First-principles data

## monoclinic Y₈Zn₂Ga (C2/m, #12)
r2SCAN results
shear modulus: 20.6 GPa
Young's modulus: 54.5 GPa
Poisson ratio: 0.32
density: 5.02 g/cm³
hydrostatic bulk modulus: 49.9 GPa
universal anisotropy index: 3.2

## triclinic Co₂Fe₃Sn(PO₄)₆ (P1, #1)
r2SCAN+U results
volume: 12 Å³ per atom